Calculated properties

formula & symmetry & method & result \\
\hline
RhAlI6 & C2 & HSE06+D3 & unit cell volume (Z = 2) 559.6 Å³; volume per atom 34.98 Å³ \\
ordered Hf$_3$Te$_{1.5}$S$_{0.5}$ & P4mm & GGA-PBEsol & unit cell volume 223.6 Å³; number of atoms in the cell 10; volume per atom 22.36 Å³ \\